Calculated properties

Cu3O2(SeO4) in Cmc21 | HSE06 | theoretical gap of one spin: 2.28 eV